Simulation summary

formula  space group  theory  r2SCAN H2(g) dissociative chemisorption barrier [eV]  r²SCAN transition state energy for dissociative chemisorption of H2 [eV]  r2SCAN dissociative adsorption energy of H2 (adjacent fragments) [eV]
tetragonal GaReW(001)  #129  DFT-r2SCAN  0.22  0.22  -1.02